DFT results

Ca6SeTe5 [C2/m] by HSE06 => unit-cell volume 753.2 Å³, number of formula units Z 2
Li2Al2VO5 [C2/m] by r²SCAN+U => cell volume V (Z = 4) 339.2 Å³
Zr₂InTe₄ [No. 10] by r2SCAN => unit-cell volume 238.6 Å³, number of atoms in the cell 7
rocksalt SrO [No. 225] by r2SCAN => cell volume V 137.4 Å³, number of formula units Z 4
TiZrPb₂O₆ [No. 99] by r2SCAN => unit cell volume 135.8 Å³, number of atoms in the cell 10
Ga2SnTe [I-42d] by PET-OMat-S (machine-learned potential) => unit-cell volume 502.9 Å³, number of atoms in the cell 16
D022-Ga₃Ti [No. 139] by r2SCAN => volume of the unit cell 124.0 Å³, number of formula units Z 2
In2GaAlNP3 [Cm] by r2SCAN => unit cell volume 325.7 Å³, number of formula units Z 2